DFT results

ordered Mg₀.₅Cd₀.₅S (space group C2/m) / r2SCAN meta-GGA / calculated direct-gap volume deformation potential a_V: -1.97 eV / bulk modulus −V(∂P/∂V): 62.8 GPa
Nb₂LuLaO₈ (space group I4̄) / DFT (PBEsol) (remark: doubtful) / orientationally averaged effective hole mass (harmonic average): 1.853 m_0
Li(100) [Im3̄m] on SrPd₂(100) [Fd3̄m] / r²SCAN+rVV10 / work per unit area to separate the interface into two free surfaces: 1.94 J m⁻² / minimum interfacial distance: 2.37 Å / work function difference (film minus the substrate): -0.840 eV
ordered In₀.₂Ga₀.₈P₀.₄Sb₀.₆ (space group R3m), at 4 GPa / DFT (PBEsol) (remark: without LO-TO splitting) / top zone-centre optical mode: 370 cm^-1